First-principles data

r²SCAN+rVV10 run on Rh(111) on MgWO4(010) (wolframite structure) finished: film–substrate separation = 2.10 Å
r²SCAN+rVV10 run on Rh(111) on top of SnO2(110) finished: film–substrate separation = 1.68 Å